Computed values

BaGa4Se7 (#31) | r2SCAN+rVV10 | electron mass parallel to the a-axis: 0.18 mₑ | effective electron mass in the c direction: 1.2 mₑ | electron effective mass along b: 2.9 mₑ
BeCdSi2As4 (#82) | r²SCAN | m_e* (∥ ab): 0.35 mₑ | effective electron mass in the c direction: 0.33 mₑ
β-Bi2O3 | r²SCAN | m_e* (∥ ab): 0.34 mₑ | effective electron mass in the c direction: 0.42 mₑ
Pr2ZnPdO6 (#14) | r²SCAN | electron effective mass at 4° from the normal to the ab plane: 1.4 mₑ | electron effective mass along b: 1.4 mₑ | electron m* at 4° relative to the a axis: 1.9 mₑ